formula	space group	method	result
Sn	Imma	DFT-PBE	conventional cell volume 115.5 Å³; number of atoms in the cell 4; volume per atom 28.88 Å³
NbV4Rh	F-43m	hybrid DFT (HSE06)	conventional cell volume 336.5 Å³; number of formula units Z 4; volume per atom 14.02 Å³
ZrTe	P-6m2	optB88-vdW	conventional cell volume 48.81 Å³; number of formula units Z 1
SrCaRuH6	F-43m	DFT-PBEsol	conventional cell volume 395.0 Å³; number of atoms in the cell 36
La16Ir15SbO48	P-1	r²SCANh	conventional cell volume (Z = 1) 1023 Å³; volume per atom 12.79 Å³
WNb2Pt	Amm2	PET-MAD-S 1.6 (machine-learned potential)	conventional cell volume (16 atoms) 269.1 Å³; volume per atom 16.82 Å³
HfRu3Be2Al6	P6/mmm	DFT (r2SCAN)	conventional cell volume 165.8 Å³; number of formula units Z 1
SrScGaO4	I4mm	MACE-MPA-0 (machine-learned potential)	conventional cell volume 177.3 Å³; number of formula units Z 2
GdCd4O(BO3)3	Cm	r²SCAN+rVV10	conventional cell volume (Z = 2) 428.0 Å³
RbGdMgSe3	Cmcm	r²SCAN+rVV10	conventional cell volume (24 atoms) 714.0 Å³
GaP	-	DFT-PBE	conventional cell volume (8 atoms) 168.3 Å³
Bi2SbGaSe6	R3m	r²SCAN+D3(BJ)-ATM	conventional cell volume (hexagonal axes) 805.9 Å³; number of atoms in the cell 30
Ba2SrZr2PbO9	P-3m1	mBEEF	conventional cell volume 224.9 Å³; number of formula units Z 1
W4PdSi5	P4/mmm	DFT-PBEsol	conventional cell volume 138.9 Å³; number of atoms in the cell 10
Be2NiFeO4	P-3m1	r²SCAN+U	conventional cell volume (8 atoms) 71.44 Å³; volume per atom 8.930 Å³
Sn2BO3Br	P321	MACE-MPA-0 (machine-learned potential)	conventional cell volume 137.0 Å³; number of formula units Z 1
V12IrGa3	Pmmm	DFT (r2SCAN)	conventional cell volume (Z = 1) 215.7 Å³
Mg2CdAs2	Cm	r²SCAN+rVV10	conventional cell volume (Z = 4) 433.4 Å³
C26H28CdN4O8	P-1	r²SCAN+rVV10	conventional cell volume (67 atoms) 623.8 Å³; volume per atom 9.310 Å³
KScO2	I4_1/amd	DFT-PBEsol	conventional cell volume (Z = 4) 220.5 Å³; volume per atom 13.78 Å³
HfSnS4	P3m1	PET-OMat-S+D3(BJ) (machine-learned potential)	conventional cell volume 133.4 Å³; number of atoms in the cell 6
Y3GeSe2	Immm	DFT (r2SCAN)	conventional cell volume (12 atoms) 295.4 Å³
Rb4AuTlSn3	Cc	DFT-PBE	conventional cell volume (36 atoms) 1485 Å³
Sr2In6Ge	P-3m1	DFT (r2SCAN)	conventional cell volume (9 atoms) 248.8 Å³; volume per atom 27.65 Å³
Nb10V	C2/m	DFT (r2SCAN)	conventional cell volume (22 atoms) 387.5 Å³
Ba2PCl	R-3m	PET-OMat-S (machine-learned potential)	conventional cell volume (hexagonal axes, 12 atoms) 436.6 Å³
In4Al2AsSb5	C2	MACE-MPA-0 (machine-learned potential)	conventional cell volume 781.8 Å³; number of atoms in the cell 24
Li3NbO4	P6_3/mmc	DFT (LDA)	conventional cell volume (16 atoms) 158.7 Å³; volume per atom 9.920 Å³
CsIF6	R-3m	DFT-PBEsol	conventional cell volume (hexagonal axes) 484.5 Å³; number of formula units Z 3
Sc4FeRh3	Im-3m	DFT (r2SCAN)	conventional cell volume 265.0 Å³; number of formula units Z 2
SrCaSn6	R-3m	DFT (r2SCAN)	conventional cell volume (hexagonal axes) 1383 Å³; number of formula units Z 6; volume per atom 28.82 Å³
TaCo2Al5	I4/mmm	hybrid DFT (HSE06)	conventional cell volume (16 atoms) 214.8 Å³